First-principles data

compound & space group & system & lab value & functional & remark & result \\
\hline
AgBi2NaS4 & I-4m2, tetragonal & - & - & HSE06 hybrid DFT & - & theoretical smallest valence-to-conduction band separation at the same k-point 0.95 eV; theoretical Eg^SOC 0.06 eV; theoretical direct band gap with SOC 0.06 eV \\
RbYS4 & P4/nbm & at 600 K & - & r2SCAN meta-GGA & - & ω at 50% κph accumulation (100 nm grains) 69 cm-1; ω at 90% κph accumulation (100 nm grains) 169 cm-1 \\
AgMnTe2 & P21/m & - & - & r²SCAN+rVV10 & - & Ag–Te nearest-neighbor distance 2.76 Å; Mn–Te nearest-neighbor distance 2.78 Å \\
GaInO3 & R-3, rhombohedral & Mg-for-Ga substitution & - & r²SCAN with HSE06 band edges & further charges may be stable & (0/-) thermodynamic transition level above the valence band edge 0.97 eV; (0/-) thermodynamic transition level below the conduction band edge 2.44 eV \\
film of HfH2 on Ge(110) & - & - & - & r2SCAN meta-GGA & - & γ_int 1.02 J/m² \\
Pr5Sn3 & P63/mcm & - & - & r2SCAN meta-GGA & - & Bader partial charge averaged over Pr sites 1.17 e; Bader partial charge averaged over Sn sites -1.92 e \\
10H-ZnS & P63mc & -0.75% biaxial strain in the (11-20) plane & unstrained ZnS (zincblende, F-43m): electronic permittivity 5, refractive index 2.4 (300 K) & DFT (PBEsol) & - & lowest zone-center optical phonon frequency (negative if imaginary) 26.93 cm-1; average ε∞ 6.083; n∞ (orientational average) 2.466 \\
CuLi2Sb & P4/nmm, tetragonal & - & - & r2SCAN meta-GGA & - & atomic volume 16.1 Å^3/atom \\
HfPtRuZn & F-43m, cubic & - & - & r2SCAN meta-GGA & - & single-crystal elastic constant C11 294 GPa; single-crystal elastic constant C12 163 GPa; single-crystal elastic constant C44 107 GPa \\
GaN channel with an a-Ti0.7Y0.3O1.85 dielectric & - & - & - & r²SCAN with hybrid band edges & a learned potential made the glass & valence band offset (GaN relative to Ti0.7Y0.3O1.85) 0.897 eV \\
Cs3F9Fe2 & P63/mmc, hexagonal & - & - & r²SCAN+U shifted to the HSE06 gap & - & direct absorption edge (α = 1 μm⁻¹) 6.09 eV; theoretical onset–gap separation (E_onset − E_gap) 0.78 eV; direct absorption edge (α = 10 μm⁻¹) 6.15 eV; coefficient of direct absorption for 589 nm light 0.00 per μm; theoretical maximum power conversion efficiency of a 0.5 μm thick solar cell from direct absorption 0.0 % \\
Mg5Ti & Pmma, orthorhombic & - & - & r2SCAN meta-GGA & - & single-crystal elastic constant C44 54.6 GPa; single-crystal elastic constant C55 57.4 GPa; single-crystal elastic constant C66 12.2 GPa \\
Ba5Sn2Sb6 & Pbam & - & - & r²SCAN+rVV10 & - & density of states at the Fermi level with spin-orbit coupling 0.013 per eV per atom \\
La8Ir3PdTe4 & R-3m & - & - & r²SCAN+rVV10 & - & colour parameter L* 66; a* (CIELAB colour) 0.00; b* -9; chroma in the CIE L*a*b* colour space 9 \\
BaHfS3 & Pnma & temperature: 300 & - & r²SCAN+rVV10 & - & highest principal lattice thermal conductivity (LTC) at 300 K from an r2SCAN phonon BTE calculation 1.98 W/m-K; isotope-pure κph at T = 300 K, averaged over directions (BTE, r2SCAN) 1.88 W/m-K; fractional four-phonon contribution to the inverse lifetime of heat-carrying phonons at 300 K from Boltzmann transport theory at the r2SCAN level 8.8 %; Λ at κ_cum/κL = 0.5 (r2SCAN phonon BTE, 300 K) 7.8 nm; r2SCAN phonon thermal conductivity in the a direction at 300 K from Boltzmann transport theory 1.92 W/m-K; κ_lat,b (300 K, BTE, r2SCAN) 1.98 W/m-K \\
CoLaSrY2 & P4/mmm, tetragonal & - & - & r2SCAN meta-GGA & - & shear modulus μ 22.8 GPa; Young's modulus E 56.4 GPa; Poisson ratio 0.24; density ρ 4.61 g/cc; bulk modulus (K) 35.6 GPa; elastic anisotropy index Aᵁ 0.08 \\
BiS4Y6 & Cmcm, orthorhombic & - & - & r2SCAN meta-GGA & - & real part of the dielectric constant at a wavelength of 633 nm -4.7; imaginary dielectric function ε2(633 nm) 8.4 \\
BiCa2F & P4/nmm, tetragonal & - & - & r2SCAN meta-GGA & - & Bader partial charge averaged over Ca sites 1.47 e; Bader partial charge averaged over Bi sites -2.01 e; Bader partial charge averaged over F sites -0.93 e \\
Co2GaMg & P4/mmm, tetragonal & - & - & r2SCAN meta-GGA & With all its spins parallel, the crystal lies 54 meV per spin above this order in r2SCAN, which is far less than in the model. So its spins don't follow the model, and none of these values can be relied on & average cobalt spin moment with its induced spin polarisation included 1.12 μB \\
C8H5Cl2NO2S4 & P-1, triclinic & - & - & r²SCAN+rVV10 & - & mean Bader atomic volume of carbon 8.4 Å3; mean Bader atomic volume of hydrogen 6.5 Å3; mean Bader atomic volume of oxygen 16.6 Å3; mean Bader atomic volume of nitrogen 10.5 Å3; mean Bader atomic volume of sulfur 25.6 Å3; mean Bader atomic volume of chlorine 28.7 Å3 \\
Pb(001)/LaAlO3(10−10) & - & - & - & r²SCAN+rVV10 & this method failed a lab check: a work of adhesion's change between two substrates & work of separation W_sep 0.48 J/m²; W_adh (upper limit 2 × metal surface energy) 0.48 J/m²; equilibrium contact angle 88 deg \\
AuCu2La & Cmcm, orthorhombic & - & - & r2SCAN meta-GGA & - & DOS at EF 0.49 per eV per atom \\
BiIn2Se4I & Pnma & - & - & HSE06 hybrid DFT & - & theoretical band gap 2.14 eV \\
AgAl3Pt4Y2 & P-4m2, tetragonal & - & - & r2SCAN meta-GGA & - & real part of the dielectric constant at a wavelength of 633 nm -7.1; imaginary dielectric function ε2(633 nm) 13 \\